DFT results

Ge3SCl4 in Cc, monoclinic | r²SCAN+rVV10 | hole density of states mass: 6.2 m_e | effective density of valence states at 300 K: 3.9e+20 per cm³ | distance to the next valence band: 0.03 eV
2H-niobium(IV) telluride in P63/mmc, hexagonal | r²SCAN+rVV10 | bulk modulus: 33 GPa
NbPt2 in Immm, orthorhombic, +4.5% shear strain between [100] and [001] | BEEF-vdW | lowest optical phonon at the zone centre (negative if imaginary): 99.05 cm⁻¹
film of P-3m1 La2O2Se (01-11) on Fm-3m BaO (100) | r²SCAN+rVV10 with HSE06 band edges | valence offset (film less substrate): 0.118 eV | conduction offset (film less substrate): 0.152 eV
CoNiPt in I4mm | r2SCAN | plasma frequency: 6.66 eV | rms Fermi velocity: 5.35 ×10⁵ m/s | resistivity times mean free path: 7.19 ×10⁻¹⁶ Ω m² | lowest plasma frequency: 5.63 eV | highest plasma frequency: 7.12 eV | resistivity times mean free path along best axis: 5.89 ×10⁻¹⁶ Ω m²
Hf2Zr2Al3 in P6/mmm, hexagonal | PET-OMat-S (machine-learned potential) | volume: 19.5 Å³/atom
CaYAgTe3 in C2/m, monoclinic | HSE06 | calculated least direct gap: 1.10 eV | calculated band gap with spin-orbit coupling: 0.82 eV | calculated least direct gap with spin-orbit coupling: 1.03 eV
C6H20N2O8P2 in P21/c, monoclinic | r²SCAN+rVV10 | electrons per atom (filled shells, O 2p): 5.0 | band centre from the valence band top (filled shells, O 2p): -2.69 eV | electrons per atom (filled shells, N 2p): 3.9 | band centre from the valence band top (filled shells, N 2p): -6.31 eV
ScPtP in P-62m, hexagonal | r2SCAN | states at the Fermi level per eV per atom of its element (Sc 3d): 0.21 | states at the Fermi level per eV per atom of its element (Pt 5d): 0.074 | states at the Fermi level per eV per atom of its element (P 3p): 0.067
Ag7SbTe6 in R3, rhombohedral | r²SCAN+rVV10 | elastic constant (C11): 47.5 GPa | elastic constant (C12): 38.3 GPa | elastic constant (C13): 31.7 GPa | elastic constant (C33): 76.1 GPa | elastic constant (C44): 23.9 GPa | elastic constant (C14): 0.6 GPa
copper(I) arsenide in Pm-3m, cubic | r2SCAN | wavelength (dip in reflectance): 550 nm | reflectance (dip in reflectance): 42 %
orthorhombic silicon(IV) sulfide in Ibam, orthorhombic, +3% uniaxial strain along [100] | r²SCAN+D3(BJ) | calculated band gap: 3.18 eV
NaMgF3 in Pnma | r2SCAN | energy above hull: 0.0 meV/atom | cohesive energy: 4.60 eV/atom | density: 3.12 g/cm³ [experiment: density 3.058 g/cm³ (orthorhombic perovskite, 298 K)]
HgIn2PbBr4 in C2/m, monoclinic | evGW0@r²SCAN | calculated smallest direct gap: 2.573 eV
Cs3La2DyTe6 in C2/m | r²SCAN+rVV10 | electrons per atom (filled shells, Cs 5p): 6.0 | band centre from the valence band top (filled shells, Cs 5p): -8.40 eV | electrons per atom (filled shells, La 5d): 1.8 | electrons per atom (filled shells, La 4f): 0.2 | band centre from the valence band top (filled shells, La 4f): -0.74 eV | electrons per atom (filled shells, Dy 5d): 1.8
BaCo4Sb2O12 in I4/m, tetragonal, at 300 K | r²SCAN+U | lattice thermal conductivity within one 100 nm grain (a): 4.9 W/(m K) | lattice thermal conductivity within one 100 nm grain (b): 4.9 W/(m K) | lattice thermal conductivity within one 100 nm grain (c): 11 W/(m K)
Mg8PtAg2 in C2/m | r2SCAN | interband ε2 (0.5 eV): 121 | interband ε2 (0.75 eV): 53 | interband ε2 (1 eV): 29 | interband ε2 (1.25 eV): 19 | interband ε2 (1.5 eV): 16 | interband ε2 (2 eV): 20
Y3Ga5SnO14 in P321, trigonal | r2SCAN | electron effective mass: 0.40 m_e
Li14Cu2S9 in P-3, trigonal | r2SCAN | nearest neighbours (Cu–S): 2.30 Å | nearest neighbours (Li–S): 2.42 Å
YSc3O6 in Ia-3, cubic, at 600 K | r2SCAN | median free path (heat carriers): 28 nm | median speed (heat carriers): 3.9 km/s | median lifetime (heat carriers): 5.4 ps
Hf0.74Ti0.26O2 glass | r²SCAN+rVV10 (remark: a learned potential made the glass) | electronic dielectric constant: 4.75 | static dielectric constant: 22.2
Sr9Sb3N2 in P-3m1, trigonal | r²SCAN+rVV10 | interband ε2 (3 eV): 8.8 | interband ε2 (5 eV): 5.6
GeBi2Te4 in R-3m, rhombohedral | r²SCAN+rVV10 | lowest optical phonon at the zone centre (negative if imaginary): 29.88 cm⁻¹
AgZn4Ga3 in C2/m, monoclinic | r2SCAN | bulk modulus: 70 GPa